Computed values

| Crystal | Space group | System | Theory | Lattice thermal conductivity across the c axis at 300 K [W/(m K)] |
|---|---|---|---|---|
| tetragonal ordered CdSe0.5S0.5 | P-4m2, no. 115 | superlattice with a 2 + 2 repeat | DFT (r2SCAN) | 8.123 |